Compound; Method; Remark; Average Born dynamical charge of barium [e]; Average Born dynamical charge of oxygen [e]; Average Born dynamical charge of silicon [e]; Average Born dynamical charge of titanium [e]
amorphous Si50Ba33Ti17 oxide; r2SCAN+rVV10; a learned potential made the glass; 2.70; -1.90; 3.24; 3.93